Simulation summary

| formula | symmetry | functional | remark | result |
|---|---|---|---|---|
| trigonal LaMnO$_{6}$Sb | P312 | r2SCAN+rVV10 | other calculations of this phase find no net moment | magnetic moment 3.00 μB/formula unit |
| Cs2RbPuCl6 | P21/c | r2SCAN+rVV10 | - | total magnetic moment per formula unit 5.0 μB |
| tetragonal InO$_{4}$V$_{2}$ | I4$_{1}$/amd | PBE+U | - | magnetic moment 0.00 μB per formula unit |
| orthorhombic As$_{2}$Ca$_{2}$Cd | Cmc2$_{1}$ | r2SCAN+rVV10 | - | magnetic moment 0.00 μB per formula unit |
| PdS2 | C2/c | DFT (r2SCAN) | - | total spin moment 0.00 μB per formula unit |
| tetragonal Fe$_{4}$Mn$_{3}$ | I4mm | DFT (PBEsol) | doubtful; another spin order may be lower | net moment 2.15 μB/formula unit |
| tetragonal Fe$_{4}$Ge$_{2}$Yb | P4$_{2}$/mnm | DFT (r2SCAN) | 4f moments left out | net moment 8.61 μB/formula unit |
| V3Si | P63/mmc | DFT (PBE) | - | magnetic moment 0.69 μB per formula unit |
| monoclinic BeF$_{4}$Ge | P2$_{1}$ | HSE06+D3 | - | total spin moment 0.00 μB/formula unit |
| tetragonal Mn$_{2}$Sn$_{2}$Y | I4/mmm | SCAN | not the ground state | net moment per formula unit 7.87 μB |
| orthorhombic F$_{5}$FrMnTl | Pmmm | hybrid DFT (HSE06) | - | net magnetic moment 0.00 μB/formula unit |
| tetragonal GeSiW$_{4}$ | I422 | DFT (r2SCAN) | - | magnetic moment per formula unit 0.00 μB |
| trigonal CGeTaV | P$\bar{3}$m1 | DFT (r2SCAN) | - | M$_{tot}$ 0.00 μB per formula unit |
| tetragonal CoMnPt$_{6}$ | P4/mmm | revTPSS | other calculations of this phase find no net moment | total spin moment 7.37 μB per formula unit |
| cubic Mn$_{8}$N | Fm$\bar{3}$m | hybrid DFT (HSE06) | doubtful; another spin order may be lower | net magnetic moment 7.12 μB/formula unit |
| tetragonal CCr$_{2}$LaSi$_{2}$ | P4/mmm | DFT (PBEsol) | - | M$_{tot}$ 0.44 μB per formula unit |